First-principles data

At the PBE0 level, tetragonal WSrO<sub>4</sub> (remark: the highest of several in any direction) shows a wavenumber of the LO mode at the zone centre of 922 cm-1.
According to r2SCAN+D3, Ruddlesden-Popper Sr2TiO4 (space group I4/mmm) (remark: the highest of several in any direction) has a wavenumber of the LO mode at the zone centre of 740 cm-1.
According to revPBE+D3, rock salt YbS (remark: the same as its TO mode, since it is a metal in this method) has a wavenumber of the LO mode at the zone centre of 247 cm-1. When it is measured, the zone-centre LO phonon is 276 cm⁻¹ (77 K, IR).
At the revPBE+D3 level, NaCl-type LaS (remark: the same as its TO mode, since it is a metal in this method) shows a wavenumber of the LO mode at the zone centre of 273 cm-1.